Calculated properties

| formula | space group | method | remark | result |
|---|---|---|---|---|
| Cd₂Au₂YMg | P3̄m1 | r2SCAN | - | cell volume V 127.0 Å³; number of formula units Z 1 |
| FePtPd2 | P3m1 | EAM (force field) | - | unit cell volume (4 atoms) 55.18 Å³ |
| Hg₃S₂Se | R3m | r2SCAN | - | volume of the unit cell (hexagonal axes, 18 atoms) 489.5 Å³ |
| SnCrSrAs₂ | Pbcm | r2SCAN | - | unit cell volume 476.8 Å³; number of atoms in the cell 20 |
| B2 AlCo | Pm3̄m | LDA | - | unit cell volume 21.93 Å³; number of formula units Z 1 |
| C₂HgN₂Se₂ | P2₁/c | rVV10 | - | cell volume V (14 atoms) 301.4 Å³ |
| AlSi | P-3 | r2SCAN | - | unit cell volume (Z = 40) 1476 Å³ |
| Rb2LiIrCl6 | I4/m | rMS-RPBEl | doubtful | volume of the unit cell 538.9 Å³; number of atoms in the cell 20 |
| Zn₂RhLa | Pnma | r2SCAN | - | cell volume 314.4 Å³; number of atoms in the cell 16 |
| Al₄Y₃Ge₂ | C2/m | r2SCAN | - | unit-cell volume 382.0 Å³; number of formula units Z 2; volume per atom 21.22 Å³ |
| TaZrHf₂Si₂ | Fmm2 | r2SCAN | - | volume of the conventional unit cell (Z = 4) 431.5 Å³ |
| Sb₂S₅ | P2₁2₁2 | r2SCAN+rVV10 | - | cell volume V 394.0 Å³; number of formula units Z 2 |
| Rb₂CsSiF₇ | P4/mbm | r2SCAN | - | unit cell volume 378.0 Å³; number of atoms in the cell 22 |
| In3P2As | Pmm2 | PET-OMAD-S (machine-learned potential) | - | unit cell volume 315.7 Å³; number of formula units Z 2 |
| Ru3Pd | P-3m1 | r2SCAN | - | unit cell volume 1107 Å³; number of formula units Z 20 |
| MoSi7C8 | P3m1 | PBEsol | - | cell volume V (Z = 1) 170.6 Å³; volume per atom 10.66 Å³ |